MgIn3Bi (P-1); r2SCAN+rVV10; formation energy: -0.02 eV atom⁻¹
Pd3AuAs8 (R-3); r2SCAN meta-GGA; formation energy: -0.26 eV atom⁻¹
Pd2ZnAl4 (P4/mmm); r2SCAN meta-GGA; formation energy: -0.52 eV atom⁻¹
μ-Ta7Fe6; DFT (PBEsol); formation energy: -0.21 eV atom⁻¹
HgTcO4F (C2/m); r2SCAN+rVV10; formation energy: -1.30 eV atom⁻¹
NaSmSiO4 (Pnma); r2SCAN meta-GGA; formation energy: -3.17 eV atom⁻¹
beta-Ge3N4 (P6_3/m); LAK; formation energy: -0.13 eV atom⁻¹; vs experiment: Ge3N4 (phase not stated): formation enthalpy = -15.1 kcal/mol (298 K)
rhombohedral KIO3 (R3m); HSE06+D3; formation energy: -0.95 eV atom⁻¹; vs experiment: KIO3 (monoclinic): formation enthalpy = -121.5 kcal/mol (298 K)